[DFT-LDA] V6RhNi in Pm-3: density of electronic states g(E) within roughly 0.2 eV on either side of the Fermi level = 0.985 states/eV per atom
[MGGAC] FeSiAl in I4mm, No. 107: density of electronic states g(E) within roughly 0.2 eV on either side of the Fermi level = 0.163 states/eV per atom, Fermi velocity averaged over the Fermi surface = 5.473 10⁵ m/s, near-EF spin polarization = 100 %, highest spin moment of any atom = 1.269 Bohr magnetons
[BLYP] Ti5Nb in Amm2, No. 38, -3% strain along [001], no Poisson relaxation: density of electronic states g(E) within roughly 0.2 eV on either side of the Fermi level = 1.385 states/eV per atom
[r2SCAN+rVV10] Ag2Ni3Zn in P4/mmm: density of electronic states g(E) within roughly 0.2 eV on either side of the Fermi level = 0.816 states/eV per atom
[DFT (r2SCAN)] CGe in Pmm2 (remark: doubtful): density of electronic states g(E) within roughly 0.2 eV on either side of the Fermi level = 0.073 states/eV per atom
[WC] Mg2ZrLi in P4/mmm, No. 123, lattice fixed to that of Mg2ZrCu: density of electronic states g(E) within roughly 0.2 eV on either side of the Fermi level = 0.737 states/eV per atom, Fermi velocity averaged over the Fermi surface = 4.428 10⁵ m/s
[hybrid DFT (HSE06)] MgZnGa in F-43m, No. 216: density of electronic states g(E) within roughly 0.2 eV on either side of the Fermi level = 0.291 states/eV per atom, Fermi velocity averaged over the Fermi surface = 11.73 10⁵ m/s, GH = 26.20 GPa, modulus of elasticity (Hill average) = 67.34 GPa, C11 = 78.91 GPa, C12 = 38.85 GPa
[DFT-LDA] Ba2CoAgN in P4/mmm, No. 123: density of electronic states g(E) within roughly 0.2 eV on either side of the Fermi level = 0.484 states/eV per atom